First-principles data

tetragonal Sr2CrZrO6 (space group I4/m, No. 87) | r2SCAN+U | mean spins with what they induce (Cr): 2 μB
monoclinic K2NbBr2Cl4 (space group C2/m, No. 12) | r2SCAN+rVV10 | mean spins with what they induce (Nb): 1 μB
C3H6MnN4O4 (space group Pca21) | r2SCAN+rVV10 | mean spins with what they induce (Mn): 5 μB
tetragonal Ca2CoAuN (space group P4/mmm, No. 123) | r²SCAN | mean spins with what they induce (Co): 0.79 μB
triclinic Cu2Br13 (space group P-1, No. 2) | r2SCAN+rVV10 | mean spins with what they induce (Cu): 0.50 μB
hexagonal GdHSe (space group P-6m2, No. 187) | r²SCAN | mean spins with what they induce (Gd): 7 μB